Computed values

lithium trisilicate [Pbcm] | r2SCAN | bulk-to-shear modulus ratio 1.62 | v_l 7.48 km s⁻¹ | shear-wave speed c_s 4.35 km s⁻¹ | average sound velocity 4.83 km s⁻¹ | T_D 629 K | glass limit of κ_lat 1.7 W/mK
AuPd3Sb6Te2 [R-3] | r2SCAN (remark: metallic, and in good metals electrons carry most of the heat) | bulk-to-shear modulus ratio 2.45 | v_l 3.96 km s⁻¹ | shear-wave speed c_s 2.04 km s⁻¹ | average sound velocity 2.28 km s⁻¹ | T_D 235 K | glass limit of κ_lat 0.54 W/mK
HfTeO5 [C2/c] | r2SCAN | bulk-to-shear modulus ratio 1.85 | v_l 7.04 km s⁻¹ | shear-wave speed c_s 3.94 km s⁻¹ | average sound velocity 4.39 km s⁻¹ | T_D 563 K | glass limit of κ_lat 1.5 W/mK
Hf2ZrAl2 [P4/mbm] | r2SCAN (remark: metallic, and in good metals electrons carry most of the heat) | bulk-to-shear modulus ratio 1.50 | v_l 5.17 km s⁻¹ | shear-wave speed c_s 3.07 km s⁻¹ | average sound velocity 3.40 km s⁻¹ | T_D 373 K | glass limit of κ_lat 0.86 W/mK